First-principles data

Formula; Symmetry; System; Functional; Seebeck coefficient (1e+18 cm⁻³ doping, 300 K) [μV/K]; Seebeck coefficient (1e+19 cm⁻³ doping, 300 K) [μV/K]; Seebeck coefficient (1e+20 cm⁻³ doping, 300 K) [μV/K]; Seebeck coefficient (1e+21 cm⁻³ doping, 300 K) [μV/K]
Zn2GaAsO6; C2/c; valence-band holes; HSE06 + SOC; 776; 578; 380; 183